Computed values

We ran r2SCAN meta-GGA on Y6Rh2Al5GaGe4 (Amm2) and found that its unit cell volume is 706.7 Å³ and its number of atoms in the cell is 36.
When SrLaMnNbO6 (Pc) is calculated with r²SCAN+U, the volume of the unit cell (Z = 2) is 265.0 Å³.
When YSI (Pmmn) is calculated with optB86b-vdW, the unit cell volume (Z = 2) is 201.1 Å³.
When Ti₃GaN (P4/mbm) is calculated with PET-OMat-S (machine-learned potential), the cell volume (Z = 2) is 138.6 Å³.
When CsCd2BO3BrCl (R3) is calculated with Hartree-Fock, the volume of the unit cell (hexagonal axes, 27 atoms) is 808.6 Å³.
When Sc₆IrRuPt₄ (C2/m) is calculated with HISS, the volume of the conventional unit cell is 409.9 Å³ and the number of formula units Z is 2.
We ran HISS on Sr2CoZnO2Se2 (P3m1) (remark: not the ground state) and found that its cell volume (Z = 1) is 164.4 Å³.
When GaBAsSb (P3m1) is calculated with DFT-LDA, the cell volume V (4 atoms) is 76.32 Å³ and the volume per atom is 19.08 Å³.